Simulation summary

## FrUCl<sub>6</sub> (#166)
r²SCAN+U results
mean Bader effective charge Q<sub>B</sub> of Fr: 0.92 e
mean Bader effective charge Q<sub>B</sub> of U: 2.54 e
mean Bader effective charge Q<sub>B</sub> of Cl: -0.58 e

## Sc<sub>6</sub>Au<sub>2</sub>ON (#225)
r2SCAN results
stiffness coefficient c<sub>11</sub>: 226 GPa
stiffness coefficient c<sub>12</sub>: 80.3 GPa
stiffness coefficient c<sub>44</sub>: 77.3 GPa

## Ce2O2S (P-3m1), (11-20) surface, 7.8 Å film
HSE06 results
remark: doubtful
calculated energy band gap: 1.68 eV

## Li<sub>4</sub>Ni<sub>3</sub>Mn(PO<sub>4</sub>)<sub>4</sub> (#6)
r²SCAN+U results
formation energy from the elements: -2.33 eV/atom

## LiCuSiS<sub>3</sub> (#1), periodic 1/1 multilayer
LDA results
calculated energy band gap: 1.63 eV

## Mg<sub>3</sub>V<sub>2</sub>O<sub>8</sub> (magnesium orthovanadate) (#166), conduction-band electrons
HSE06+SOC results
remark: The electrons are so heavy that they may hop rather than move in bands, which the calculation assumes
Seebeck coefficient α for a doping density of 1e+18/cm³ at 300 K: -822 μV K⁻¹
Seebeck coefficient α for a doping density of 1e+19/cm³ at 300 K: -624 μV K⁻¹
Seebeck coefficient α for a doping density of 1e+20/cm³ at 300 K: -426 μV K⁻¹
Seebeck coefficient α for a doping density of 1e+21/cm³ at 300 K: -228 μV K⁻¹

## Cs<sub>3</sub>In<sub>2</sub>Br<sub>7</sub> (#139)
r²SCAN+rVV10 results
average Bader volume of Cs: 40.7 Å³
average Bader volume of In: 19.3 Å³
average Bader volume of Br: 40.5 Å³

## Hf<sub>2</sub>WPd (#123)
LDA+SOC results
near-Fermi-level density of states (DOS, window half-width ≈ 0.2 eV): 0.687 states/eV per atom
average band velocity magnitude at E<sub>F</sub>: 3.916 10⁵ m/s

## Co<sub>2</sub>Pt<sub>3</sub>Zn (#123)
r2SCAN results
remark: metallic, and in good metals electrons carry most of the heat
Pugh's ratio B/G: 2.47
longitudinal speed of sound: 4.64 km s⁻¹
shear-wave speed c<sub>s</sub>: 2.38 km s⁻¹
mean acoustic wave velocity: 2.67 km s⁻¹
Θ<sub>D</sub>: 332 K
minimum phonon thermal conductivity: 0.92 W/mK

## C<sub>8</sub>H<sub>9</sub>IO<sub>2</sub> (#36)
r²SCAN+rVV10 results
m<sub>h</sub>* (∥ c): 1.9 m0
m<sub>h</sub>* (∥ a): 3.2 m0
effective hole mass parallel to b: 5.9 m0

## ZrAgPb (#139)
MACE-MPA-0 (machine-learned potential) results
lowest Γ-point phonon frequency excluding acoustic modes (imaginary reported as negative): 50.35 cm^-1

## Rb<sub>3</sub>Mg<sub>2</sub>CdCl<sub>9</sub> (#164)
r²SCAN+rVV10 shifted to the HSE06 gap results
n<sub>∞</sub>: 1.70
ε<sub>∞</sub>: 2.90
refractive index at 589 nm: 1.72
birefringence in the long-wavelength limit: 0.000
birefringence (λ = 589 nm): 0.000
ν<sub>d</sub>: 46

## ZnSSe (75% Se)/In<sub>0.25</sub>Al<sub>0.5</sub>Ga<sub>0.25</sub>P interface, coherently strained to (110)-oriented GaAs<sub>0.625</sub>P<sub>0.375</sub>
HSE06+SOC results
remark: this method failed a lab check: barrier for electrons
band offset CBM(In<sub>0.25</sub>Al<sub>0.5</sub>Ga<sub>0.25</sub>P) − CBM(ZnS<sub>0.25</sub>Se<sub>0.75</sub>): 0.058 eV

## Cu<sub>2</sub>CdGeTe<sub>4</sub> (#121), conduction-band electrons
r²SCAN+SOC results
remark: The undoped crystal's own electrons and holes change the coefficient by 10 μV/K or more up to 10¹⁹ per cm³ at 300 K, up to 10¹⁹ at 600 K and up to 10²⁰ at 900 K, and the second set's often at heavier doping and lower temperature too. Those values hang on the gap, and on giving electrons and holes the same relaxation time. r2SCAN usually makes a gap too narrow. HSE06 gives these bands a gap of 0.48 eV
Seebeck coefficient α for a doping density of 1e+18/cm³ at 300 K: -64 μV K⁻¹
Seebeck coefficient α for a doping density of 1e+19/cm³ at 300 K: -128 μV K⁻¹
Seebeck coefficient α for a doping density of 1e+20/cm³ at 300 K: -57 μV K⁻¹
Seebeck coefficient α for a doping density of 1e+21/cm³ at 300 K: -16 μV K⁻¹

## AlSb (aluminum antimonide) (#194)
WC results
near-Fermi-level density of states (DOS, window half-width ≈ 0.2 eV): 0.377 states/eV per atom
average band velocity magnitude at E<sub>F</sub>: 7.804 10⁵ m/s

## Bi<sub>3</sub>InO<sub>6</sub> (#148)
r²SCAN shifted to the HSE06 gap results
ordinary refractive index at 589 nm: 2.42
real part of the refractive index for E ∥ c at 589 nm: 2.31